## Fe4Si2Tm (space group Pnnm)
r²SCAN results
unit cell volume: 194.9 Å³
number of atoms in the cell: 14
volume per atom: 13.92 Å³

## CuGa3Ge (space group P3121)
PET-OMat-S (machine-learned potential) results
unit cell volume (15 atoms): 264.0 Å³
volume per atom: 17.60 Å³

## InLu2Zn (space group I4/mmm)
r²SCAN results
unit cell volume: 182.2 Å³
number of formula units Z: 2

## GeO4Si (space group C2221)
PET-MAD-S 1.6 (machine-learned potential) results
unit cell volume: 344.8 Å³
number of formula units Z: 4

## hexagonal close-packed rhodium metal
GGA-PBE results
unit cell volume (2 atoms): 28.18 Å³
volume per atom: 14.09 Å³

## BeCu2I4 (space group I-42m)
MACE-MPA-0 (machine-learned potential) results
unit cell volume (Z = 2): 429.1 Å³
volume per atom: 30.65 Å³

## BiRu2Sc (space group Fm-3m)
r²SCAN results
unit cell volume: 270.3 Å³
number of atoms in the cell: 16

## FeGeNSr2 (space group P21/m)
r²SCAN results
unit cell volume (Z = 2): 230.3 Å³

## ordered Mg0.25Zn0.75Te (space group Pm)
GGA-PBEsol results
unit cell volume: 234.4 Å³
number of atoms in the cell: 8
volume per atom: 29.31 Å³

## AuIr (space group Pm-3m)
DFT-LDA results
remark: doubtful
unit cell volume (Z = 1): 30.39 Å³

## BaGa2Rh2 (space group Fddd)
r²SCAN results
unit cell volume (Z = 8): 861.6 Å³
volume per atom: 21.54 Å³

## AsGeV (space group I4mm)
HSEsol results
unit cell volume: 83.71 Å³
number of formula units Z: 2

## cubic perovskite rubidium manganese fluoride
LDA+U results
unit cell volume (Z = 1): 71.64 Å³
volume per atom: 14.33 Å³

## MoRh (space group R-3m)
GGA-PBE results
unit cell volume (hexagonal axes): 89.17 Å³
number of formula units Z: 3

## CaCu2PSi (space group I4mm)
BEEF-vdW results
unit cell volume (Z = 2): 162.0 Å³

## CuCdSb (space group F-43m)
r²SCAN results
unit cell volume: 251.3 Å³
number of formula units Z: 4